{"compound": "trigonal IrRbCsGe", "space_group": "No. 156", "method": "DFT (r2SCAN)", "total magnetization [μB per formula unit]": 0.00}
{"compound": "monoclinic Ca2C2AsN3", "space_group": "No. 5", "method": "optB86b-vdW", "total magnetic moment per formula unit [μB]": 0.00}
{"compound": "rhombohedral aluminium oxyhydroxide", "space_group": "No. 160", "method": "DFT (r2SCAN)", "magnetic moment [μB per formula unit]": 0.00}
{"compound": "Na4Ag4GaAl7O16", "space_group": "P1", "method": "hybrid DFT (HSE06)", "magnetic moment per formula unit [μB]": 0.00}